r2SCAN meta-GGA gives Fe2MgS6Sn (P-3m1, trigonal) a net magnetisation per formula unit of 0.00 μB.
DFT (PBE) predicts that BFe (Cmcm, orthorhombic) has a net magnetisation per formula unit of 1.39 μB.
r2SCAN meta-GGA gives Heusler Co2MnSb (Fm-3m) a net magnetisation per formula unit of 6.0 μB.
r2SCAN+D4 predicts that Mo2O8Po (P-3m1, trigonal) has a net magnetisation per formula unit of 0.00 μB.
DFT (PBE) gives AlCoRu (Cmcm, orthorhombic) (remark: another spin order may be lower) a net magnetisation per formula unit of 2.0 μB.
r2SCAN meta-GGA gives WC-type BOs a net magnetisation per formula unit of 0.00 μB.
r2SCAN meta-GGA predicts that MgNi3Si2 (Imm2, orthorhombic) has a net magnetisation per formula unit of 0.00 μB.
r2SCAN meta-GGA predicts that Na4O12OsSn2V (P-1, triclinic) (remark: the magnetic order is undecided) has a net magnetisation per formula unit of 1.0 μB.
r2SCAN meta-GGA gives Au3Ga8Pt (Pm-3m, cubic) a net magnetisation per formula unit of 0.00 μB.
r2SCAN+rVV10 predicts that Sb2Sn2Zn (P6_3/mmc, hexagonal) has a net magnetisation per formula unit of 0.00 μB.
r2SCAN+U predicts that CrLi2Mn3O8 (C2/m, monoclinic) has a net magnetisation per formula unit of 7.0 μB.
r2SCAN+U gives O20PdTi9 (I-4, tetragonal) a net magnetisation per formula unit of 0.00 μB.